DFT results

We ran r2SCAN+rVV10 with HSE06 band edges on S substituting for O (S_O) in C₆H₄Ag₂N₂O₅ in #14 (site 4e at 0.27 0.04 0.38, in equilibrium with the phases into which the crystal would decompose) and found that its defect formation energy at mid-gap is 0.70 eV.

We ran r2SCAN with HSE06 band edges on Sb substituting for Sn (Sb_Sn) in Cu₂CdSnSe₃S in #8 (in the growth that favours it most) and found that its defect formation energy at mid-gap is 0.62 eV.

When C substituting for O (C_O) in cubic perovskite strontium metasilicate (in the growth that favours it most) is calculated with r2SCAN with HSE06 band edges (remark: further charges may be stable), the defect formation energy at mid-gap is 3.97 eV.

We ran r2SCAN with HSE06 band edges on Li on Zn's site in BiZn2VO6 in P-1 (site 2i at 0.28 0.39 0.67, in the growth that favours it most) and found that its defect formation energy at mid-gap is 0.54 eV.

When N substituting for S (N_S) in cadmium beryllium sulfide (Cd₃BeS₄) in #121 (in the growth that favours it most) is calculated with r2SCAN with HSE06 band edges, the defect formation energy at mid-gap is 2.86 eV.

We ran r2SCAN with HSE06 band edges on Si on Ga's site in Ga7AlAs8 in F-43m (site 4a at 0 0 0, in the growth that favours it most) (remark: further charges may be stable) and found that its defect formation energy at mid-gap is 0.36 eV.

When P substituting for O (P_O) in monoclinic hafnia in #14 (site 4e at 0.43 0.17 0.66, in the growth that favours it most) is calculated with r2SCAN with HSE06 band edges (remark: further charges may be stable), the defect formation energy at mid-gap is 3.71 eV.

When Cr on Cu's site in Y3CuSiS7 in P63 (in the growth that favours it most) is calculated with r2SCAN with HSE06 band edges (remark: further charges may be stable), the defect formation energy at mid-gap is 0.75 eV.

We ran r2SCAN with HSE06 band edges on Sn substituting for In (Sn_In) in InTa(PO₄)₂(SO₄) in #9 (in the growth that favours it most) and found that its defect formation energy at mid-gap is -0.45 eV.

When O substituting for Sb (O_Sb) in gallium aluminum antimonide (Ga₇AlSb₈) in #216 (site 16e at 0.37 0.37 0.37, in the growth that favours it most) is calculated with r2SCAN+rVV10 with HSE06 band edges (remark: further charges may be stable), the defect formation energy at mid-gap is 3.94 eV.

When a vacancy on the O sublattice (V_O) in triclinic La₂W₂O₉ (site 2i at 0.18 0.53 0.9, in the growth that favours it most) is calculated with r2SCAN with HSE06 band edges (remark: further charges may be stable), the defect formation energy at mid-gap is -1.00 eV.

When Nd substituting for Hg (Nd_Hg) in mercury cadmium sulfide (HgCd₂S₃) in #36 (in the growth that favours it most) is calculated with r2SCAN+rVV10 with HSE06 band edges, the defect formation energy at mid-gap is 0.74 eV.

We ran r2SCAN with HSE06 band edges on P substituting for Si (P_Si) in high-pressure clinoenstatite (magnesium metasilicate) in #15 (in the growth that favours it most) and found that its defect formation energy at mid-gap is 0.54 eV.

When Mg substituting for Al (Mg_Al) in gallium aluminum oxide (GaAlO₃) in #155 (in the growth that favours it most) is calculated with r2SCAN with HSE06 band edges, the defect formation energy at mid-gap is 0.45 eV.

We ran r2SCAN+rVV10 with HSE06 band edges on interstitial Se (Seᵢ) in cadmium selenide in #186 (in the growth that favours it most) and found that its defect formation energy at mid-gap is 1.58 eV.

When Al substituting for Mg (Al_Mg) in α-magnesium arsenide (in the growth that favours it most) is calculated with r2SCAN with HSE06 band edges, the defect formation energy at mid-gap is 0.25 eV.

When a Dy-on-Cu antisite defect in Dy3CuGeSe7 in P6_3 (at the defect's most favorable μ limit) is calculated with r2SCAN with HSE06 band edges (remark: further charges may be stable), the defect formation energy at mid-gap is 1.90 eV.

We ran r2SCAN with HSE06 band edges on Se substituting for As (Se_As) in c-boron arsenide (in the growth that favours it most) (remark: further charges may be stable) and found that its defect formation energy at mid-gap is 1.62 eV.

When an interstitial H atom (Hᵢ) in wurtzite-stannite Ag₂ZnSiS₄ (in the growth that favours it most) is calculated with r2SCAN with HSE06 band edges, the defect formation energy at mid-gap is 1.61 eV.

When an interstitial H atom (Hᵢ) in AgCu₂PS₄ in #31 (in the growth that favours it most) is calculated with r2SCAN with HSE06 band edges, the defect formation energy at mid-gap is 1.85 eV.

We ran r2SCAN with HSE06 band edges on Mg substituting for La (Mg_La) in Ruddlesden–Popper BaLa₂In₂O₇ (in the growth that favours it most) (remark: further charges may be stable) and found that its defect formation energy at mid-gap is 0.90 eV.

When Ni on Al's site in BaSr2AlO4F in I4/mcm (in the growth that favours it most) is calculated with r2SCAN with HSE06 band edges, the defect formation energy at mid-gap is -0.29 eV.

We ran r2SCAN+rVV10 with HSE06 band edges on Al on the As site (Al_As) in potassium aluminum arsenide (K₃AlAs₂) in #2 (site 2i at 0.3 0.66 0.81, in the growth that favours it most) and found that its defect formation energy at mid-gap is 1.41 eV.

When interstitial Ba (Baᵢ) in barium lanthanum oxide (BaLa₂O₄) in #227 (in the growth that favours it most) is calculated with r2SCAN with HSE06 band edges (remark: further charges may be stable), the defect formation energy at mid-gap is -0.05 eV.

We ran r2SCAN with HSE06 band edges on O substituting for C (O_C) in β-silicon carbide (in the growth that favours it most) (remark: further charges may be stable) and found that its defect formation energy at mid-gap is 1.55 eV.

When a vacancy on the S sublattice (V_S) in Cu₂HgSiSe₃S in #8 (in the growth that favours it most) is calculated with r2SCAN with HSE06 band edges, the defect formation energy at mid-gap is 1.20 eV.

We ran r2SCAN with HSE06 band edges on C substituting for O (C_O) in aluminum oxide in #60 (site 8d at 0.15 0.39 0.4, in the growth that favours it most) and found that its defect formation energy at mid-gap is 4.87 eV.

When P on As's site in Zn2Ge2AsP3 in C2 (in the growth that favours it most) is calculated with r2SCAN with HSE06 band edges, the defect formation energy at mid-gap is -0.04 eV.

When Li on Mg's site in Mg4CdS5 in I-4m2 (site 4e at 0 0 0.4, in the growth that favours it most) is calculated with r2SCAN with HSE06 band edges, the defect formation energy at mid-gap is 0.27 eV.

When Mg substituting for Al (Mg_Al) in Cu₂Al₂Se₃S in #5 (in the growth that favours it most) is calculated with r2SCAN with HSE06 band edges, the defect formation energy at mid-gap is -0.07 eV.

When Zn substituting for Mg (Zn_Mg) in antifluorite magnesium stannide (in the growth that favours it most) is calculated with r2SCAN with HSE06 band edges, the defect formation energy at mid-gap is 0.47 eV.

We ran r2SCAN+rVV10 with HSE06 band edges on interstitial H in CdIn4As4Se in R3m (in the growth that favours it most) and found that its defect formation energy at mid-gap is 1.24 eV.